{"compound": "Ca3LaZn8", "space_group": "R3m", "method": "r2SCAN", "shear modulus G [GPa]": 34.1, "Young's modulus [GPa]": 84.8, "negative ratio of transverse to axial strain": 0.24, "ρ [g/cc]": 5.41, "bulk modulus B [GPa]": 55.4, "universal anisotropy factor AU": 0.08}